PET-MAD, by classical dynamics gives rock-salt scandium bismuthide in Fm3̄m (temperature: 1200) a mean linear thermal expansion from 300 K to 1200 K in dynamics under a universal potential of 12.5 10⁻⁶/K.